{"formula": "Li3PaZr2Se6", "sg": "C2/m, no. 12", "xc": "DFT-r2SCAN", "Pa 6d PDOS at EF (states/eV/Pa atom)": 0.25, "Pa 5f PDOS at EF (states/eV/Pa atom)": 0.90, "Zr 4d PDOS at EF (states/eV/Zr atom)": 0.60, "Se 4p PDOS at EF (states/eV/Se atom)": 0.041}
{"formula": "La23Mg4Ir7", "sg": "P63mc, no. 186", "xc": "DFT-r2SCAN", "remark": "the magnetic order is undecided", "net magnetic moment μ [μ_B/atom]": 0.02}